Calculated properties

[r²SCAN] Y3AsS6 [Cmc21, #36]: energy above the hull (EAH) = 62 meV per atom, cohesive energy (E_coh) = 5.08 eV/atom, ρ = 3.71 g/cc
[r2SCAN+rVV10] Rb2NpI4Cl2 [C2/m, #12]: energy above the hull (EAH) = 19 meV per atom, cohesive energy (E_coh) = 3.39 eV/atom, ρ = 4.68 g/cc, E_form (SOC) = -1.717 eV/atom
[r²SCAN] CsK2ZnH5 [I4/mcm, #140]: energy above the hull (EAH) = 14 meV per atom, cohesive energy (E_coh) = 2.04 eV/atom, ρ = 2.71 g/cc
[r2SCAN+U] CuCoAlO4 [P41, #76]: energy above the hull (EAH) = 31 meV per atom, ρ = 5.40 g/cc